Simulation summary

Mn2ZnC in R3m was studied in r²SCAN, where its colour CIELAB (L*) equals 75, its colour CIELAB (a*) equals 0.00, its colour CIELAB (b*) equals 3 and its colour CIELAB (C*) equals 3.
CuCNSe in R3m was studied in PET-OMat-S+D3(BJ) (machine-learned potential) (remark: without LO-TO splitting), where its highest zone-center phonon frequency equals 2184 cm⁻¹.
Within r2SCAN+U, triclinic TiMnLaSrO$_{6}$ in P1 is found to have an energy above hull of 22 meV/atom and a density of 5.84 g/cm³.
Within r²SCAN, tetragonal Pa$_{3}$Fr$_{4}$O$_{10}$ in I4/mmm is found to have a volume of 19.6 Å³ per atom.
orthorhombic Ru$_{2}$Ge$_{3}$ in Pbcn was studied in r²SCAN (remark: without LO-TO splitting), where its highest zone-center phonon frequency equals 328 cm⁻¹.
Within r²SCAN, tetragonal AlGa$_{2}$Ti in I$\bar{4}$m2 is found to have a field gradient Vzz (Ti) of -1.83 ×10²¹ V/m², a field gradient's asymmetry (Ti) of 0.00, a quadrupole coupling size (Ti) of 11.0 MHz, a highest NQR line (Ti) of 2.35 MHz, a field gradient Vzz (Al) of -1.10 ×10²¹ V/m² and a field gradient's asymmetry (Al) of 0.00.
rhombohedral B$_{2}$O$_{3}$ in R$\bar{3}$c was studied in the RPA on formation and cohesion (on r2SCAN's orbitals), where its formation energy by the RPA equals -2.53 eV per atom and its cohesive energy by the RPA equals 6.25 eV per atom. Experiment gives B2O3 (hexagonal, P3121) a formation enthalpy of -1272.8 kJ/mol (298 K). Experiment gives B2O3 (phase not stated) a cohesive energy of 6.467 eV per atom (heats of formation).
Within r²SCAN, tetragonal Rb$_{3}$CrO$_{8}$ in I$\bar{4}$2m is found to have an effective density of valence states at 300 K of 9.5e+20 per cm³, a distance to the next valence band of its spin of 0.14 eV and a distance to the valence top of the other spin of 0.00 eV.
monoclinic Zn$_{2}$Sb in C2/m was studied in r²SCAN, where its nearest neighbours (Zn–Zn) equals 2.52 Å and its nearest neighbours (Zn–Sb) equals 2.75 Å.
Within MACE-MPA-0 (machine-learned potential), monoclinic YIn$_{3}$Sb$_{2}$Se$_{6}$ in Cm is found to have a lowest optical phonon at the zone centre (negative if imaginary) of 36.40 cm⁻¹.
Within r2SCAN shifted to the HSE06 gap, orthorhombic W$_{2}$Ba$_{4}$Na$_{2}$O$_{11}$ in Amm2 is found to have a refractive index at 589 nm (along a) of 2.04, a refractive index at 589 nm (along b) of 1.99 and a refractive index at 589 nm (along c) of 1.98.
trigonal ordered ZnTe$_{0.8}$Se$_{0.2}$ in P3m1 was studied in HSE06 + spin-orbit coupling, where its undoped Seebeck coefficient with scattering by density of states (600 K) equals -673 μV/K and its undoped Seebeck coefficient with scattering by density of states (900 K) equals -562 μV/K.
Within r2SCAN+rVV10, orthorhombic Bi in Cmmm is found to have a unscreened plasma energy of free electrons of 9.69 eV, a least unscreened plasma energy over polarisations of 6.08 eV, a lowest plasmon of 5.25 eV, a plasmonic quality −ε1/ε2 at 633 nm of 7.2, a sunlight absorbed by an opaque piece of 4 % and a daylight through a 10 nm film of 25 %.
hexagonal Ni$_{2}$BaGe in P6$_{3}$/mmc was studied in HSE06, where its density of states within about 0.2 eV of the Fermi level equals 0.616 states/eV per atom.
monoclinic CuSe$_{2}$O$_{5}$ in C2/c was studied in r2SCAN+rVV10, where its elastic constant (C11) equals 70.4 GPa, its elastic constant (C12) equals 16.4 GPa, its elastic constant (C13) equals 10.5 GPa, its elastic constant (C22) equals 54.4 GPa, its elastic constant (C23) equals 29.2 GPa and its elastic constant (C33) equals 48.1 GPa.
Within r²SCAN, La3AgO6 in P2/m is found to have a mean longitudinal polar phonon of 52 meV.
Within r²SCAN, antimony-site silicon (SiSb) (next to 2 Sb and 4 Sn) in orthorhombic SnSb$_{3}$ in Pmm2 (1 of 24 replaced) (remark: doubtful: the cells may differ in a second way, such as a distortion that only some of them made, so their differences needn't come from the stated change) is found to have a substitution energy of 0.96 eV.
monoclinic AgNH$_{3}$Br in P2$_{1}$/m was studied in r2SCAN+rVV10, where its elastic constant (C46) equals 0.6 GPa.
Within HSEsol, TiSOCl6 in P-1 (-2% biaxial strain in the (001) plane) is found to have a calculated band gap of 3.55 eV.
Within r²SCAN, Zr6FeIn2 in P-62m is found to have a formation energy of -0.24 eV per atom.
Within r²SCAN, tetragonal Pt$_{5}$Nb$_{4}$Mg in P4/mmm is found to have a resistivity times mean free path along worst axis of 24.3 ×10⁻¹⁶ Ω m².
Within r²SCAN, Co4Cu in R-3m is found to have a calculated band gap of 0.00 eV.
OsLuH₅ in Cmcm was studied in r²SCAN, where its mean Bader charge (Lu) equals 1.99 e, its mean Bader charge (Os) equals 0.12 e and its mean Bader charge (H) equals -0.42 e.
Within GGA-PBEsol, tetragonal BiCu$_{2}$LaO$_{2}$Se$_{2}$ in P4mm is found to have an elastic constant C33 of 100.5 GPa, an elastic constant C44 of 25.56 GPa, a Poisson's ratio (Hill average) of 0.328, a longitudinal speed of sound in a polycrystal of 4.016 km/s, a transverse speed of sound in a polycrystal of 2.032 km/s and an elastic Debye temperature of 263.1 K.